{"compound": "Ca2Ag3AlGe4", "space_group": "P-4m2", "method": "r2SCAN meta-GGA", "electronic DOS at the Fermi energy [per eV per atom]": 0.22}
{"compound": "Sr4PtIn", "space_group": "C2/c", "method": "r2SCAN meta-GGA", "electronic DOS at the Fermi energy [per eV per atom]": 0.68}
{"compound": "Ti3TaNb", "space_group": "C2/m", "method": "r2SCAN meta-GGA", "electronic DOS at the Fermi energy [per eV per atom]": 1.20}
{"compound": "ZrTaAl", "space_group": "Imma", "method": "r2SCAN meta-GGA", "electronic DOS at the Fermi energy [per eV per atom]": 0.93}
{"compound": "La2FeZnC", "space_group": "P4/mmm", "method": "r2SCAN meta-GGA", "electronic DOS at the Fermi energy [per eV per atom]": 0.68}
{"compound": "NbPd15Sn4", "space_group": "P4/mmm", "method": "r2SCAN meta-GGA", "electronic DOS at the Fermi energy [per eV per atom]": 0.16}
{"compound": "Ba2Pt4Ga3Si", "space_group": "P-4m2", "method": "r2SCAN meta-GGA", "electronic DOS at the Fermi energy [per eV per atom]": 0.54}
{"compound": "Y2VGa6", "space_group": "P-3m1", "method": "r2SCAN meta-GGA", "electronic DOS at the Fermi energy [per eV per atom]": 0.35}